{"formula": "Ca4MgS5", "sg": "#71", "case": "holes", "xc": "r2SCAN with spin–orbit coupling", "highest power factor over relaxation time (300 K) [×10¹⁰ W/(m K² s)]": 8.9, "highest power factor over relaxation time (600 K) [×10¹⁰ W/(m K² s)]": 25, "highest power factor over relaxation time (900 K) [×10¹⁰ W/(m K² s)]": 40}
{"formula": "AgMg2AlS4", "sg": "I-42m", "case": "electrons", "xc": "HSE06 with spin–orbit coupling", "highest power factor over relaxation time (300 K) [×10¹⁰ W/(m K² s)]": 2.1, "highest power factor over relaxation time (600 K) [×10¹⁰ W/(m K² s)]": 5.7, "highest power factor over relaxation time (900 K) [×10¹⁰ W/(m K² s)]": 12}
{"formula": "ordered Hf0.75Zr0.25S2", "sg": "#166", "case": "holes", "xc": "r2SCAN with spin–orbit coupling", "remark": "The undoped crystal's own electrons and holes change the coefficient by 10 μV/K or more up to 10¹⁸ per cm³ at 900 K, and the second set's often at heavier doping and lower temperature too. Those values hang on the gap, and on giving electrons and holes the same relaxation time. r2SCAN usually makes a gap too narrow. HSE06 gives these bands a gap of 1.69 eV", "highest power factor over relaxation time (300 K) [×10¹⁰ W/(m K² s)]": 15, "highest power factor over relaxation time (600 K) [×10¹⁰ W/(m K² s)]": 36, "highest power factor over relaxation time (900 K) [×10¹⁰ W/(m K² s)]": 62}
{"formula": "BOS", "sg": "#1", "case": "electrons", "xc": "r2SCAN with spin–orbit coupling", "highest power factor over relaxation time (300 K) [×10¹⁰ W/(m K² s)]": 81, "highest power factor over relaxation time (600 K) [×10¹⁰ W/(m K² s)]": 130, "highest power factor over relaxation time (900 K) [×10¹⁰ W/(m K² s)]": 170}
{"formula": "CsAs4F13", "sg": "#82", "case": "holes", "xc": "r2SCAN with spin–orbit coupling", "remark": "The holes are so heavy that they may hop rather than move in bands, which the calculation assumes", "highest power factor over relaxation time (300 K) [×10¹⁰ W/(m K² s)]": 6.5, "highest power factor over relaxation time (600 K) [×10¹⁰ W/(m K² s)]": 7.9, "highest power factor over relaxation time (900 K) [×10¹⁰ W/(m K² s)]": 9.2}
{"formula": "LiGaRh4O8", "sg": "F-43m", "case": "holes", "xc": "HSE06 with spin–orbit coupling", "highest power factor over relaxation time (300 K) [×10¹⁰ W/(m K² s)]": 22, "highest power factor over relaxation time (600 K) [×10¹⁰ W/(m K² s)]": 29, "highest power factor over relaxation time (900 K) [×10¹⁰ W/(m K² s)]": 27}
{"formula": "primitive-mixed CuAu CZTS", "case": "holes", "xc": "HSE06 with spin–orbit coupling", "highest power factor over relaxation time (300 K) [×10¹⁰ W/(m K² s)]": 15, "highest power factor over relaxation time (600 K) [×10¹⁰ W/(m K² s)]": 45, "highest power factor over relaxation time (900 K) [×10¹⁰ W/(m K² s)]": 79}
{"formula": "silver phosphate", "sg": "#218", "case": "electrons", "xc": "HSE06 with spin–orbit coupling", "highest power factor over relaxation time (300 K) [×10¹⁰ W/(m K² s)]": 2.7, "highest power factor over relaxation time (600 K) [×10¹⁰ W/(m K² s)]": 7.4, "highest power factor over relaxation time (900 K) [×10¹⁰ W/(m K² s)]": 13}
{"formula": "Tl2Au2P2Se6", "sg": "#12", "case": "electrons", "xc": "r2SCAN with spin–orbit coupling", "remark": "The undoped crystal's own electrons and holes change the coefficient by 10 μV/K or more up to 10¹⁸ per cm³ at 900 K, and the second set's often at heavier doping and lower temperature too. Those values hang on the gap, and on giving electrons and holes the same relaxation time. r2SCAN usually makes a gap too narrow. HSE06 gives these bands a gap of 1.55 eV", "highest power factor over relaxation time (300 K) [×10¹⁰ W/(m K² s)]": 8.2, "highest power factor over relaxation time (600 K) [×10¹⁰ W/(m K² s)]": 23, "highest power factor over relaxation time (900 K) [×10¹⁰ W/(m K² s)]": 38}
{"formula": "La2YSbO7", "sg": "#74", "case": "electrons", "xc": "HSE06 with spin–orbit coupling", "highest power factor over relaxation time (300 K) [×10¹⁰ W/(m K² s)]": 2.9, "highest power factor over relaxation time (600 K) [×10¹⁰ W/(m K² s)]": 7.8, "highest power factor over relaxation time (900 K) [×10¹⁰ W/(m K² s)]": 14}
{"formula": "FeOCl-type titanium nitride iodide", "case": "holes", "xc": "r2SCAN with spin–orbit coupling", "remark": "The undoped crystal's own electrons and holes change the coefficient by 10 μV/K or more up to 10¹⁹ per cm³ at 300 K, up to 10²⁰ at 600 K and up to 10²⁰ at 900 K, and the second set's often at heavier doping and lower temperature too. Those values, of which some even have their sign reversed, hang on the gap, and on giving electrons and holes the same relaxation time. r2SCAN usually makes a gap too narrow. HSE06 gives these bands a gap of 0.47 eV", "highest power factor over relaxation time (300 K) [×10¹⁰ W/(m K² s)]": 21, "highest power factor over relaxation time (600 K) [×10¹⁰ W/(m K² s)]": 61, "highest power factor over relaxation time (900 K) [×10¹⁰ W/(m K² s)]": 99}
{"formula": "ordered Cd0.75Zn0.25O", "sg": "#31", "case": "holes", "xc": "HSE06 with spin–orbit coupling", "highest power factor over relaxation time (300 K) [×10¹⁰ W/(m K² s)]": 11, "highest power factor over relaxation time (600 K) [×10¹⁰ W/(m K² s)]": 33, "highest power factor over relaxation time (900 K) [×10¹⁰ W/(m K² s)]": 52}